compound; space group; system; functional; surface formation energy [J m-2]
rhombohedral TmScB2O6; R-3, rhombohedral; (01-12) surface plane; r²SCAN; 1.06
triclinic Cu2Te2Se; P-1, triclinic; (011) surface plane; r²SCAN; 0.20